DFT results

RhPt4Cu7 (space group P-3m1) | DFT (LDA) | DOS within ~0.4 eV of EF 0.566 states/eV per atom
Ta3W3C2N4 (space group P3m1) | r2SCAN+SOC | DOS within ~0.4 eV of EF 0.166 states/eV per atom
NbCo2 (space group P6_3/mmc, no. 194) | PBEsol+SOC | DOS within ~0.4 eV of EF 1.474 states/eV per atom | largest local magnetic moment (spin contribution) 0.527 Bohr magnetons | maximum absolute m_orb over all atomic sites 0.037 Bohr magnetons
FeAgCuO4 (space group C2/c, no. 15), lead-for-silver substitution, 1 in 4 | DFT-PBEsol | DOS within ~0.4 eV of EF 0.503 states/eV per atom | spin polarisation near the Fermi level -38.83 % | cell spin magnetic moment 6.907 Bohr magnetons | largest local magnetic moment (spin contribution) 1.749 Bohr magnetons
PuOsB4 (space group Cmmm) | DFT-HSE06 (remark: not the ground state) | DOS within ~0.4 eV of EF 0.117 states/eV per atom | spin polarisation near the Fermi level 21.48 % | largest local magnetic moment (spin contribution) 4.422 Bohr magnetons
Al5B2N5P2 (space group R3m, no. 160) | r2SCAN+rVV10 | DOS within ~0.4 eV of EF 0.246 states/eV per atom
Sc5PdNi4 (space group P4/mmm, no. 123), neutral vacant nickel site (site 1 of 2), 40-atom cell | r2SCAN+rVV10 | DOS within ~0.4 eV of EF 0.666 states/eV per atom
V4Nb2MoWTe16 (space group Amm2) | r2SCAN+rVV10 | DOS within ~0.4 eV of EF 0.394 states/eV per atom | spin polarisation near the Fermi level 16.05 % | largest local magnetic moment (spin contribution) 1.293 Bohr magnetons
Zr5Co2Ga (space group I4/mcm, no. 140), lead-for-gallium substitution, 1 in 4 | HSEsol | DOS within ~0.4 eV of EF 0.749 states/eV per atom
Zr3VC2P2 (space group P-3m1, no. 164) | DFT-HSE06 | DOS within ~0.4 eV of EF 0.310 states/eV per atom
B20 PtAl (space group P2_13, no. 198), manganese-for-platinum substitution, 1 in 16 | HSEsol | DOS within ~0.4 eV of EF 0.120 states/eV per atom | spin polarisation near the Fermi level -28.05 % | cell spin magnetic moment 4.339 Bohr magnetons | largest local magnetic moment (spin contribution) 4.102 Bohr magnetons
CoAgAl3 (space group P3m1) | DFT-r2SCAN | DOS within ~0.4 eV of EF 0.296 states/eV per atom
V2Co3Al (space group P4/mmm) | AM05 | DOS within ~0.4 eV of EF 1.038 states/eV per atom | spin polarisation near the Fermi level 30.02 % | largest local magnetic moment (spin contribution) 1.263 Bohr magnetons
Pt3ZrTeSe7 (space group P3m1, no. 156) | rVV10 (remark: doubtful: the average over energy may be far from the value at the Fermi level itself, and can even change the other way) | DOS within ~0.4 eV of EF 0.323 states/eV per atom
Pb7Ge4Si (space group P3m1, no. 156), on the lattice of Sn7Ge4Si | DFT-PBEsol | DOS within ~0.4 eV of EF 0.293 states/eV per atom
Fe2As2O7 (space group C2/m, no. 12), on the lattice of Fe2P2O7 | WC | DOS within ~0.4 eV of EF 0.520 states/eV per atom | spin polarisation near the Fermi level -97.91 % | largest local magnetic moment (spin contribution) 3.490 Bohr magnetons
La2Pt4GeSi3 (space group P-4m2, no. 115), neutral antisite lanthanum on the platinum sublattice (site 1 of 3), 30-atom cell | DFT-r2SCAN | DOS within ~0.4 eV of EF 0.427 states/eV per atom
RhSn2 (space group I4/mcm), Ir substituting for Rh, 1 in 8 | DFT-r2SCAN | DOS within ~0.4 eV of EF 0.347 states/eV per atom
CeMnSi (space group P4/nmm, no. 129), germanium-for-silicon substitution, 1 in 8 | DFT-r2SCAN | DOS within ~0.4 eV of EF 1.695 states/eV per atom
Ca2Zn3GaGe4 (space group C222, no. 21), silicon-for-germanium substitution (site 1 of 3), 1 in 12 | SG4 | DOS within ~0.4 eV of EF 0.238 states/eV per atom
La3Rh4Ge4 (space group Immm, no. 71), -3% biaxial strain in the (001) plane | DFT-PBEsol | DOS within ~0.4 eV of EF 0.539 states/eV per atom | strain energy per atom 20.27 meV atom⁻¹ | average in-plane stress (σxx + σyy)/2 (tensile > 0) -5.568 GPa
Pb4Zn3SnSe4Te4 (space group C2/m) | DFT-r2SCAN | DOS within ~0.4 eV of EF 0.115 states/eV per atom
La5SiTe4 (space group I4/m, no. 87), barium-for-lanthanum substitution (next to 2 Si and 4 Te), 1 in 20 | HSE12s | DOS within ~0.4 eV of EF 0.438 states/eV per atom
CuAl (space group P2/m, no. 10) | DFT (LDA) | DOS within ~0.4 eV of EF 0.269 states/eV per atom
VTi2Si3C6 (space group P3m1, no. 156), at 2 GPa | WC | DOS within ~0.4 eV of EF 0.305 states/eV per atom
Sc4TeSe3 (space group Pmmm, no. 47), neutral vacant selenium site (site 1 of 2), 32-atom cell | DFT-r2SCAN | DOS within ~0.4 eV of EF 0.672 states/eV per atom
Mg4Hg2STe5 (space group P3m1, no. 156), at 1 GPa | rSCAN | DOS within ~0.4 eV of EF 0.256 states/eV per atom
Ti3Ni3In2Ga (space group Amm2, no. 38) | DFT-PBEsol | DOS within ~0.4 eV of EF 0.688 states/eV per atom | Hill-averaged shear modulus GH 57.85 GPa | aggregate Young's modulus Y (VRH) 152.9 GPa | highest Γ-point phonon frequency of the simulation cell 280.9 cm^-1 | enthalpy of mixing ΔH_mix from the P-62m end members TiNiGa and TiNiIn -1.494 meV atom⁻¹ | Poisson's ratio (Voigt–Reuss–Hill average) 0.321
HfTaSi (space group P4/mbm, no. 127) | AM05 | DOS within ~0.4 eV of EF 0.504 states/eV per atom
MgY2Rh (space group P4/mmm, no. 123), copper-for-magnesium substitution, 1 in 8 | DFT-HSE06 | DOS within ~0.4 eV of EF 0.578 states/eV per atom
Bi2In2STe5 (space group P2/m, no. 10) | r2SCAN+D3(BJ) | DOS within ~0.4 eV of EF 0.347 states/eV per atom
Ge5Te6 (space group R-3m), +2% biaxial strain in the (0001) plane, other dimensions held | r2SCAN+rVV10 | DOS within ~0.4 eV of EF 0.482 states/eV per atom | strain energy per atom 6.595 meV atom⁻¹ | average in-plane stress (σxx + σyy)/2 (tensile > 0) 1.895 GPa